- Li4GeO4 in Cmcm, at 300 K: DFT-r2SCAN median phonon mean free path for heat conduction 33 nm, median group velocity vg of the heat carriers 3.9 km s⁻¹, median lifetime of heat-carrying phonons 8.0 ps
- InGa3O6 in P-1, at 600 K: DFT-r2SCAN median phonon mean free path for heat conduction 36 nm, median group velocity vg of the heat carriers 3.2 km s⁻¹, median lifetime of heat-carrying phonons 9.1 ps
- ordered Zr0.5Ti0.5N in P4/mmm, 600 K: DFT-r2SCAN median phonon mean free path for heat conduction 31 nm, median group velocity vg of the heat carriers 4.4 km s⁻¹, median lifetime of heat-carrying phonons 7.0 ps
- CrBaF5 in P2_12_12_1, 300 K: r2SCAN+U median phonon mean free path for heat conduction 9.7 nm, median group velocity vg of the heat carriers 2.1 km s⁻¹, median lifetime of heat-carrying phonons 4.3 ps